We ran PET-OMAD-S (machine-learned potential) on Ge3TiO8 (P2/m) and found that its lowest ω_opt(Γ) (< 0 if imaginary) is 117.4 cm-1, its mean coefficient of linear thermal expansion at T = 300 K is 6.596 ×10⁻⁶ K⁻¹, its average Grüneisen parameter at 300 K is 1.409, its constant-pressure heat capacity (Cp) at 300 K is 215.8 J/(mol K) and its entropy at 298.15 K is 184.8 J/(mol K).
When Ni2AuIn (P4/mmm) is calculated with GGA-PBEsol, the lowest ω_opt(Γ) (< 0 if imaginary) is 101.7 cm-1, the mean coefficient of linear thermal expansion at T = 300 K is 12.98 ×10⁻⁶ K⁻¹, the average Grüneisen parameter at 300 K is 2.334, the constant-pressure heat capacity (Cp) at 300 K is 99.32 J/(mol K) and the entropy at 298.15 K is 147.88 J/(mol K).
We ran r2SCAN meta-GGA on tetragonal Al2RhTi (P4/mmm) and found that its lowest ω_opt(Γ) (< 0 if imaginary) is 171.8 cm-1, its mean coefficient of linear thermal expansion at T = 300 K is 8.902 ×10⁻⁶ K⁻¹, its average Grüneisen parameter at 300 K is 1.580, its constant-pressure heat capacity (Cp) at 300 K is 91.64 J/(mol K) and its entropy at 298.15 K is 99.28 J/(mol K).
We ran GGA-PBEsol on cubic AlSc3O (Pm-3m) and found that its lowest ω_opt(Γ) (< 0 if imaginary) is 230.5 cm-1, its mean coefficient of linear thermal expansion at T = 300 K is 10.05 ×10⁻⁶ K⁻¹, its average Grüneisen parameter at 300 K is 1.491, its constant-pressure heat capacity (Cp) at 300 K is 111.65 J/(mol K) and its entropy at 298.15 K is 118.70 J/(mol K).